First-principles data

compound	system	theory	remark	Hubbard correlation energy U_eff of the center with charge 0 [eV]
amorphous O<sub>0.625</sub>Al<sub>0.25</sub>Si<sub>0.125</sub>	Co at the Al position (Co<sub>Al</sub>), site-averaged	hybrid DFT (HSE06)	this method failed its lab check; a learned potential made the glass; HSE06 spreads holes too much in silica; only 3 of 6 sites gave a value	2.43